r2SCAN meta-GGA run on orthorhombic Ag₄Sr₃Ge₄ [Immm, no. 71] finished: free-carrier plasma energy without interband screening = 4.02 eV, minimum unscreened plasma energy over polarizations = 3.81 eV, lowest bulk plasmon energy = 12.24 eV, solar absorptivity of the opaque material = 48 %, T_vis of a 10 nm film = 46 %, bandwidth of hyperbolic dispersion = 0.00 eV
r2SCAN+rVV10 run on tetragonal Nb₂Ra₃S₇ [I4/mmm, no. 139] finished: free-carrier plasma energy without interband screening = 2.93 eV, minimum unscreened plasma energy over polarizations = 0.27 eV, lowest bulk plasmon energy = 1.22 eV, width of the transparency window above the plasmon = 0.39 eV, solar absorptivity of the opaque material = 63 %, T_vis of a 10 nm film = 62 %
r2SCAN meta-GGA run on tetragonal RuScLa [P4/nmm, no. 129] finished: free-carrier plasma energy without interband screening = 2.88 eV, minimum unscreened plasma energy over polarizations = 2.58 eV, lowest bulk plasmon energy = 9.85 eV, solar absorptivity of the opaque material = 47 %, T_vis of a 10 nm film = 21 %, bandwidth of hyperbolic dispersion = 0.00 eV
r2SCAN meta-GGA run on orthorhombic IrRu₅Zr₆ [Immm, no. 71] finished: free-carrier plasma energy without interband screening = 4.34 eV, minimum unscreened plasma energy over polarizations = 4.21 eV, lowest bulk plasmon energy = 11.87 eV, solar absorptivity of the opaque material = 44 %, T_vis of a 10 nm film = 25 %, bandwidth of hyperbolic dispersion = 0.00 eV
r2SCAN meta-GGA run on tetragonal PdNi₂CoN [P4/mmm, no. 123] finished: free-carrier plasma energy without interband screening = 3.60 eV, minimum unscreened plasma energy over polarizations = 3.49 eV, plasmonic figure of merit −ε′/ε″ at 633 nm = 0.18, solar absorptivity of the opaque material = 44 %, T_vis of a 10 nm film = 33 %, bandwidth of hyperbolic dispersion = 0.00 eV
r2SCAN meta-GGA run on monoclinic In₄Zn₂Sr₃ [C2/m, no. 12] finished: free-carrier plasma energy without interband screening = 3.31 eV, minimum unscreened plasma energy over polarizations = 2.80 eV, lowest bulk plasmon energy = 10.75 eV, plasmonic figure of merit −ε′/ε″ at 633 nm = 0.22, solar absorptivity of the opaque material = 43 %, T_vis of a 10 nm film = 27 %
r2SCAN meta-GGA run on orthorhombic In₃Pt₂ScY₂ [Amm2, no. 38] finished: free-carrier plasma energy without interband screening = 3.92 eV, minimum unscreened plasma energy over polarizations = 2.84 eV, lowest bulk plasmon energy = 12.52 eV, plasmonic figure of merit −ε′/ε″ at 633 nm = 0.30, solar absorptivity of the opaque material = 38 %, T_vis of a 10 nm film = 26 %
r2SCAN meta-GGA run on cubic SnZnCo₂ [Fm3̄m, no. 225] finished: free-carrier plasma energy without interband screening = 4.45 eV, lowest bulk plasmon energy = 18.23 eV, solar absorptivity of the opaque material = 49 %, T_vis of a 10 nm film = 30 %, interband ε_2 averaged over 800–2500 nm = 21
r2SCAN meta-GGA run on orthorhombic CuSr₂Ge₂Si [Fmmm, no. 69] finished: free-carrier plasma energy without interband screening = 1.78 eV, minimum unscreened plasma energy over polarizations = 1.32 eV, lowest bulk plasmon energy = 13.06 eV, solar absorptivity of the opaque material = 58 %, T_vis of a 10 nm film = 26 %, bandwidth of hyperbolic dispersion = 0.00 eV
r2SCAN+rVV10 run on orthorhombic In₂Eu₅Sb₆ [Pbam, no. 55] finished: free-carrier plasma energy without interband screening = 0.84 eV, minimum unscreened plasma energy over polarizations = 0.49 eV, lowest bulk plasmon energy = 12.86 eV, solar absorptivity of the opaque material = 62 %, T_vis of a 10 nm film = 35 %, bandwidth of hyperbolic dispersion = 0.00 eV
r2SCAN meta-GGA run on tetragonal PdNbTi₂ [P4/mmm, no. 123] finished: free-carrier plasma energy without interband screening = 5.09 eV, minimum unscreened plasma energy over polarizations = 4.00 eV, lowest bulk plasmon energy = 10.67 eV, plasmonic figure of merit −ε′/ε″ at 633 nm = 0.37, solar absorptivity of the opaque material = 35 %, T_vis of a 10 nm film = 22 %
r2SCAN meta-GGA run on tetragonal PtIrMgSc [P4mm, no. 99] finished: free-carrier plasma energy without interband screening = 3.45 eV, minimum unscreened plasma energy over polarizations = 3.16 eV, lowest bulk plasmon energy = 12.36 eV, plasmonic figure of merit −ε′/ε″ at 633 nm = 0.73, solar absorptivity of the opaque material = 33 %, T_vis of a 10 nm film = 31 %
r2SCAN meta-GGA run on tetragonal PtNi₃La₂As₄ [P4̄m2, no. 115] finished: free-carrier plasma energy without interband screening = 3.68 eV, minimum unscreened plasma energy over polarizations = 3.02 eV, lowest bulk plasmon energy = 15.99 eV, solar absorptivity of the opaque material = 47 %, T_vis of a 10 nm film = 31 %, bandwidth of hyperbolic dispersion = 0.00 eV
r2SCAN meta-GGA run on orthorhombic Tl₂AuFr [Cmcm, no. 63] finished: free-carrier plasma energy without interband screening = 3.61 eV, minimum unscreened plasma energy over polarizations = 2.08 eV, lowest bulk plasmon energy = 6.28 eV, solar absorptivity of the opaque material = 52 %, T_vis of a 10 nm film = 35 %, bandwidth of hyperbolic dispersion = 0.00 eV
r2SCAN meta-GGA run on ScGe [I41/amd] finished: free-carrier plasma energy without interband screening = 2.90 eV, minimum unscreened plasma energy over polarizations = 2.17 eV, lowest bulk plasmon energy = 16.31 eV, solar absorptivity of the opaque material = 51 %, T_vis of a 10 nm film = 26 %, bandwidth of hyperbolic dispersion = 0.00 eV
r2SCAN meta-GGA run on monoclinic Ga₂Pd₄Sc₃ [C2/m, no. 12] finished: free-carrier plasma energy without interband screening = 3.39 eV, minimum unscreened plasma energy over polarizations = 2.49 eV, lowest bulk plasmon energy = 12.56 eV, plasmonic figure of merit −ε′/ε″ at 633 nm = 0.30, solar absorptivity of the opaque material = 43 %, T_vis of a 10 nm film = 40 %
r2SCAN meta-GGA run on Ti4Ir5Ga [P4/mmm] finished: free-carrier plasma energy without interband screening = 5.18 eV, minimum unscreened plasma energy over polarizations = 5.12 eV, lowest bulk plasmon energy = 13.44 eV, solar absorptivity of the opaque material = 44 %, T_vis of a 10 nm film = 15 %, bandwidth of hyperbolic dispersion = 0.00 eV
r2SCAN meta-GGA run on V5RuGa2 [P-4m2] finished: free-carrier plasma energy without interband screening = 2.72 eV, minimum unscreened plasma energy over polarizations = 2.07 eV, lowest bulk plasmon energy = 20.07 eV, plasmonic figure of merit −ε′/ε″ at 633 nm = 0.02, solar absorptivity of the opaque material = 37 %, T_vis of a 10 nm film = 15 %
r2SCAN meta-GGA run on rhombohedral Ga₄Rh₂RuCa [R3̄m, no. 166] finished: free-carrier plasma energy without interband screening = 3.75 eV, minimum unscreened plasma energy over polarizations = 1.35 eV, lowest bulk plasmon energy = 17.00 eV, solar absorptivity of the opaque material = 47 %, T_vis of a 10 nm film = 24 %, bandwidth of hyperbolic dispersion = 0.13 eV
r2SCAN meta-GGA run on tetragonal CuNiZr₄ [I422, no. 97] finished: free-carrier plasma energy without interband screening = 3.33 eV, minimum unscreened plasma energy over polarizations = 3.20 eV, lowest bulk plasmon energy = 8.88 eV, plasmonic figure of merit −ε′/ε″ at 633 nm = 0.60, solar absorptivity of the opaque material = 33 %, T_vis of a 10 nm film = 24 %
r2SCAN meta-GGA run on rhombohedral IrV₂N [R3̄m, no. 166] finished: free-carrier plasma energy without interband screening = 5.69 eV, minimum unscreened plasma energy over polarizations = 3.88 eV, lowest bulk plasmon energy = 12.23 eV, plasmonic figure of merit −ε′/ε″ at 633 nm = 0.31, solar absorptivity of the opaque material = 33 %, T_vis of a 10 nm film = 15 %
r2SCAN meta-GGA run on orthorhombic AlPd₅Sc₂ [Pbam, no. 55] finished: free-carrier plasma energy without interband screening = 2.70 eV, minimum unscreened plasma energy over polarizations = 2.53 eV, lowest bulk plasmon energy = 9.95 eV, solar absorptivity of the opaque material = 45 %, T_vis of a 10 nm film = 19 %, bandwidth of hyperbolic dispersion = 0.00 eV
r2SCAN meta-GGA run on monoclinic Mo₄W₅ [C2/m, no. 12] finished: free-carrier plasma energy without interband screening = 7.44 eV, minimum unscreened plasma energy over polarizations = 7.28 eV, lowest bulk plasmon energy = 10.69 eV, solar absorptivity of the opaque material = 36 %, T_vis of a 10 nm film = 16 %, bandwidth of hyperbolic dispersion = 0.00 eV
r2SCAN meta-GGA run on tetragonal InZnIr₂Co₂Zr₂ [P4̄m2, no. 115] finished: free-carrier plasma energy without interband screening = 3.72 eV, minimum unscreened plasma energy over polarizations = 3.48 eV, lowest bulk plasmon energy = 14.54 eV, solar absorptivity of the opaque material = 50 %, T_vis of a 10 nm film = 22 %, bandwidth of hyperbolic dispersion = 0.00 eV
r2SCAN meta-GGA run on hexagonal AlZn₃Ag₃ [P6₃/m, no. 176] finished: free-carrier plasma energy without interband screening = 7.77 eV, minimum unscreened plasma energy over polarizations = 7.51 eV, lowest bulk plasmon energy = 11.71 eV, plasmonic figure of merit −ε′/ε″ at 633 nm = 0.06, solar absorptivity of the opaque material = 25 %, T_vis of a 10 nm film = 21 %
r2SCAN meta-GGA run on tetragonal GaCu₄La₂Si₃ [P4̄m2, no. 115] finished: free-carrier plasma energy without interband screening = 4.80 eV, minimum unscreened plasma energy over polarizations = 3.79 eV, lowest bulk plasmon energy = 14.51 eV, solar absorptivity of the opaque material = 44 %, T_vis of a 10 nm film = 28 %, bandwidth of hyperbolic dispersion = 0.00 eV
r2SCAN meta-GGA run on tetragonal AuRh₂Ti [P4/mmm, no. 123] finished: free-carrier plasma energy without interband screening = 4.13 eV, minimum unscreened plasma energy over polarizations = 3.78 eV, solar absorptivity of the opaque material = 36 %, T_vis of a 10 nm film = 7 %, bandwidth of hyperbolic dispersion = 0.00 eV, interband ε_2 averaged over 800–2500 nm = 32
r2SCAN meta-GGA run on trigonal AuCu₇Pd₄ [P3̄m1, no. 164] finished: free-carrier plasma energy without interband screening = 6.64 eV, minimum unscreened plasma energy over polarizations = 6.58 eV, plasmonic figure of merit −ε′/ε″ at 633 nm = 0.68, solar absorptivity of the opaque material = 31 %, T_vis of a 10 nm film = 31 %, bandwidth of hyperbolic dispersion = 0.00 eV
r2SCAN meta-GGA run on tetragonal SnCu₈S₈ [P4̄m2, no. 115] finished: free-carrier plasma energy without interband screening = 2.84 eV, minimum unscreened plasma energy over polarizations = 2.52 eV, lowest bulk plasmon energy = 1.69 eV, width of the transparency window above the plasmon = 0.00 eV, solar absorptivity of the opaque material = 58 %, T_vis of a 10 nm film = 77 %
r2SCAN meta-GGA run on tetragonal Zn₄La₅Ge [P4/mmm, no. 123] finished: free-carrier plasma energy without interband screening = 2.82 eV, minimum unscreened plasma energy over polarizations = 2.00 eV, lowest bulk plasmon energy = 11.95 eV, plasmonic figure of merit −ε′/ε″ at 633 nm = 0.15, solar absorptivity of the opaque material = 39 %, T_vis of a 10 nm film = 21 %
r2SCAN+rVV10 run on tetragonal Ag₂K₂CsCl₇ [I4/mmm, no. 139] finished: free-carrier plasma energy without interband screening = 2.47 eV, minimum unscreened plasma energy over polarizations = 0.26 eV, lowest bulk plasmon energy = 1.89 eV, width of the transparency window above the plasmon = 3.86 eV, solar absorptivity of the opaque material = 59 %, T_vis of a 10 nm film = 93 %
r2SCAN+rVV10 run on La4Sb2AsTe [P2/m] finished: free-carrier plasma energy without interband screening = 3.11 eV, minimum unscreened plasma energy over polarizations = 3.05 eV, lowest bulk plasmon energy = 0.90 eV, width of the transparency window above the plasmon = 0.26 eV, solar absorptivity of the opaque material = 65 %, T_vis of a 10 nm film = 43 %